Calculated properties

tetragonal BiOCl (P4/nmm), vanadium-on-bismuth substitution by r2SCAN+rVV10 with HSE06 band edges → (1+/2+) double donor level above the valence band 1.39 eV, (1+/2+) double donor level below the conduction band 2.19 eV, (0/1+) donor level above the valence band 1.72 eV, (0/1+) donor level below the conduction band 1.86 eV, (1−/0) acceptor level above the valence band 3.20 eV, (1−/0) acceptor level below the conduction band 0.38 eV
M'-YTaO4 (P2/c), Ta vacancy by HSE → (1−/0) acceptor level above the valence band 2.16 eV, (1−/0) acceptor level below the conduction band 3.51 eV, (5−/1−) transition level above the valence band 2.79 eV, (5−/1−) transition level below the conduction band 2.88 eV